Calculations on IrPtGa₂ (P4/mmm, tetragonal) with r²SCAN yield an ε_1 at 633 nm of -2.7 and an ε″(633 nm) of 15.
Calculations on ThCoSi₃ (I4mm, tetragonal) with r²SCAN yield an ε_1 at 633 nm of 7.2 and an ε″(633 nm) of 28.
Calculations on LiZr₅P₆ (C2/m, monoclinic) with r²SCAN yield an ε_1 at 633 nm of 5.3 and an ε″(633 nm) of 11.
With r2SCAN+rVV10, we obtain for Zr₅As₂Te₄ (R3̄m, rhombohedral) an ε_1 at 633 nm of 1.2 and an ε″(633 nm) of 18.